[r2SCAN with spin–orbit coupling] Al2Ge2O7 in P2_1/c, electrons as charge carriers: highest power factor over relaxation time (300 K) = 2.6 ×10¹⁰ W/(m K² s), highest power factor over relaxation time (600 K) = 7.2 ×10¹⁰ W/(m K² s), highest power factor over relaxation time (900 K) = 13 ×10¹⁰ W/(m K² s)
[r2SCAN with spin–orbit coupling] BaC2N2O2 in R-3c, holes (remark: The holes are so heavy that they may hop rather than move in bands, which the calculation assumes): highest power factor over relaxation time (300 K) = 4.2 ×10¹⁰ W/(m K² s)
[HSE06] Ba2HoNbO6 in Fm-3m, holes: highest power factor over relaxation time (300 K) = 35 ×10¹⁰ W/(m K² s), highest power factor over relaxation time (600 K) = 63 ×10¹⁰ W/(m K² s), highest power factor over relaxation time (900 K) = 79 ×10¹⁰ W/(m K² s)
[HSE06 with spin–orbit coupling] ordered Mg0.2Cd0.8S in I-4, holes: highest power factor over relaxation time (300 K) = 17 ×10¹⁰ W/(m K² s), highest power factor over relaxation time (600 K) = 46 ×10¹⁰ W/(m K² s), highest power factor over relaxation time (900 K) = 71 ×10¹⁰ W/(m K² s)
[r2SCAN with spin–orbit coupling] Ba3P6Si4 in P2_1/m, holes (remark: The undoped crystal's own electrons and holes change the coefficient by 10 μV/K or more up to 10¹⁹ per cm³ at 900 K, and the second set's often at heavier doping and lower temperature too. Those values hang on the gap, and on giving electrons and holes the same relaxation time. r2SCAN usually makes a gap too narrow. HSE06 gives these bands a gap of 1.08 eV): highest power factor over relaxation time (with a coefficient of at least 100 microvolt per K, 300 K) = 3.3 ×10¹⁰ W/(m K² s)
[HSE06 with spin–orbit coupling] BBaF3O in P2_1/c, electrons as charge carriers: highest power factor over relaxation time (600 K) = 11 ×10¹⁰ W/(m K² s), highest power factor over relaxation time (900 K) = 23 ×10¹⁰ W/(m K² s)
[HSE06 with spin–orbit coupling] Ba2BiSbO6 in R-3, electrons: highest power factor over relaxation time (with a coefficient of at least 100 microvolt per K, 300 K) = 9.0 ×10¹⁰ W/(m K² s)
[HSE06 with spin–orbit coupling] O8SnTi3 in P2, electrons as charge carriers: highest power factor over relaxation time (300 K) = 5.7 ×10¹⁰ W/(m K² s), highest power factor over relaxation time (600 K) = 15 ×10¹⁰ W/(m K² s), highest power factor over relaxation time (900 K) = 25 ×10¹⁰ W/(m K² s)
[r2SCAN with spin–orbit coupling] LiYMo2O8 in P-1, electrons (remark: The electrons are so heavy that they may hop rather than move in bands, which the calculation assumes): highest power factor over relaxation time (300 K) = 4.3 ×10¹⁰ W/(m K² s), highest power factor over relaxation time (600 K) = 5.1 ×10¹⁰ W/(m K² s), highest power factor over relaxation time (900 K) = 5.0 ×10¹⁰ W/(m K² s)
[HSE06 with spin–orbit coupling] O3Pb2 in Cmcm, electrons as charge carriers: highest power factor over relaxation time (300 K) = 2.8 ×10¹⁰ W/(m K² s), highest power factor over relaxation time (600 K) = 7.4 ×10¹⁰ W/(m K² s), highest power factor over relaxation time (900 K) = 13 ×10¹⁰ W/(m K² s)
[r2SCAN with spin–orbit coupling] AsRuTa in F-43m, electrons as charge carriers (remark: The undoped crystal's own electrons and holes change the coefficient by 10 μV/K or more up to 10¹⁸ per cm³ at 900 K, and the second set's often at heavier doping and lower temperature too. Those values hang on the gap, and on giving electrons and holes the same relaxation time. r2SCAN usually makes a gap too narrow. HSE06 gives these bands a gap of 1.32 eV): highest power factor over relaxation time (with a coefficient of at least 100 microvolt per K, 300 K) = 8.6 ×10¹⁰ W/(m K² s), highest power factor over relaxation time (with a coefficient of at least 100 microvolt per K, 600 K) = 48 ×10¹⁰ W/(m K² s)
[r2SCAN with spin–orbit coupling] AlO6TeY in P-31c, holes: highest power factor over relaxation time (600 K) = 27 ×10¹⁰ W/(m K² s), highest power factor over relaxation time (900 K) = 29 ×10¹⁰ W/(m K² s)